Calculated properties

According to G₀W₀@r2SCAN, Ca3 N7 P3 (space group P2/c) (gap: G0W0, wavelength: 589, thickness: 500) has a calculated target G0W0 bandgap for the scissors-shifted spectrum of 5.46 eV.
At the G₀W₀@r2SCAN level, I7 Nb3 Te1 (space group P3m1) (gap: G0W0, wavelength: 1064, thickness: 500) shows a calculated target G0W0 bandgap for the scissors-shifted spectrum of 1.08 eV.
According to G₀W₀@r2SCAN, Cl2 I6 Mg3 Sn1 (space group P-3m1) has a calculated target G0W0 bandgap for the scissors-shifted spectrum of 3.84 eV and a bandgap calculated with G0W0 of 3.84 eV.